First-principles data

At the SevenNet-l3i5+D3(BJ) (machine-learned potential) level, rhombohedral LiCd5O3F5 [R3m] shows a unit-cell volume (hexagonal axes) of 643.3 Å³, a number of formula units Z of 3 and a volume per atom of 15.32 Å³.

According to r²SCAN+rVV10, triclinic Ce7CoBr12 [P1] has a volume of the unit cell (Z = 1) of 668.4 Å³.

According to r²SCAN-L, Si2CGe [Pmc21] has a unit cell volume (8 atoms) of 120.3 Å³ and a volume per atom of 15.04 Å³.

According to PET-OMat-S (machine-learned potential), hexagonal CaHfCu10 [P6/mmm] has a unit cell volume of 172.7 Å³, a number of formula units Z of 1 and a volume per atom of 14.39 Å³.

At the DFT-HSE06 level, monoclinic Ba15CdZr4Ti12O48 [Cm] shows a unit cell volume of 2133 Å³ and a number of formula units Z of 2.

At the BEEF-vdW level, monoclinic C2H3AuClN [P2_1/m] (remark: doubtful: it relaxed to a cell whose proportions differ from the given one's by over 8%) shows a unit cell volume of 273.9 Å³, a number of formula units Z of 2 and a volume per atom of 17.12 Å³.

At the DFT (LDA) level, Heusler Ni2HfAl [Fm-3m] shows a cell volume of 211.8 Å³ and a number of atoms in the cell of 16.

At the DFT-PBEsol level, orthorhombic WVC2 [Pmm2] shows a unit cell volume of 38.87 Å³ and a number of formula units Z of 1.

At the PBE+U level, Eu2FeAlF9 [P21] shows a unit cell volume of 369.2 Å³, a number of formula units Z of 2 and a volume per atom of 14.20 Å³.

At the DFT-r2SCAN level, cubic NaTaO3 [Pm-3m] shows a unit cell volume of 61.37 Å³ and a number of formula units Z of 1.

According to LAK, tetragonal ZrOSe [P4/nmm] has a cell volume (Z = 2) of 93.23 Å³.

According to r²SCAN+D3(BJ), SnPt2Se6 [C2/m] has a unit cell volume of 420.4 Å³ and a number of atoms in the cell of 18.